r²SCAN run on AlB4As5 (Imm2) finished: volume of the conventional unit cell (20 atoms) = 307.3 Å³
SevenNet-l3i5+D3(BJ) (machine-learned potential) run on BFS (Amm2) finished: volume of the conventional unit cell (6 atoms) = 112.5 Å³
GGA-PBEsol run on Mg2Hg2Se3Te (P3m1) finished: volume of the conventional unit cell = 233.0 Å³, number of atoms in the cell = 8
r²SCAN run on AsCoNi (P4/nmm) finished: volume of the conventional unit cell (Z = 2) = 73.02 Å³, volume per atom = 12.17 Å³
GGA-PBEsol run on InCu3O2 (R-3m) finished: volume of the conventional unit cell (hexagonal axes) = 277.6 Å³, number of atoms in the cell = 18
GGA-PBEsol run on LiSiY (P6̄2m) finished: volume of the conventional unit cell (9 atoms) = 175.4 Å³
PET-OMAD-S (machine-learned potential) run on Sc4In3N7 (I4/mmm) finished: volume of the conventional unit cell = 329.6 Å³, number of atoms in the cell = 28
r²SCAN run on CoMn₇ (Im3̄m) finished: volume of the conventional unit cell = 222.7 Å³, number of formula units Z = 2